First-principles data

R-3m Sb(0001) on P3121 Te(10-10); r2SCAN+rVV10 (remark: this method failed a lab check: work of separation); interfacial work of separation 0.274 J/m^2
tetragonal copper dialuminide (110)/trigonal Ni2In3 (01-11); r2SCAN+rVV10; interfacial work of separation 1.96 J/m^2; smallest cross-interface atomic separation 2.35 Å; contact potential difference 0.25 eV
Pm-3m RbHgF3(110) on P63/mmc MoTe2(0001); r2SCAN+rVV10; interfacial work of separation 0.329 J/m^2; smallest cross-interface atomic separation 2.95 Å; interface dipole 0.433 eV
tantalum (110)/molybdenum dioxide (010) (tugarinovite type) interface; r2SCAN+rVV10 (remark: this method failed its lab check); interfacial work of separation 3.82 J/m^2; adhesion work (no more than twice the surface energy of the metal) 3.82 J/m^2; contact angle 70 °